DFT results

Compound & Symmetry & Method & Elastic constant C45 [GPa] & Elastic constant C46 [GPa] & Elastic constant C56 [GPa] \\
\hline
FeB2O4 & P-1 & r²SCAN+U & -8.9 & -1.8 & -37.8 \\